K7Ag3O8 (P1) by r2SCAN => energy above hull 0.0 meV/atom, cohesive energy 3.08 eV/atom, density 3.56 g/cm³
monoclinic Tm2MoO6 (C2/c, monoclinic) by r2SCAN (remark: 4f levels left out) => energy above hull 0.0 meV/atom, density 8.03 g/cm³
monoclinic NaFe3(PO4)3 (C2/c, monoclinic) by r2SCAN+U => energy above hull 36 meV/atom, density 3.72 g/cm³
monoclinic RePO3Cl6 (P2_1/c, monoclinic) by r2SCAN+rVV10 => energy above hull 24 meV/atom, cohesive energy 3.77 eV/atom, density 3.21 g/cm³, formation energy with spin-orbit coupling -1.225 eV/atom